Compound  Space group  System  Functional  Result
SrBiO2Br  #63  Sr vacancy (VSr)  r2SCAN with HSE06 band edges  emission FWHM at room temperature for electron capture in charge state -1 0.72 eV
Sc3CoRh2  #164  -  r²SCAN  Sc–Co nearest-neighbor distance 2.74 Å; Sc–Rh nearest-neighbor distance 2.74 Å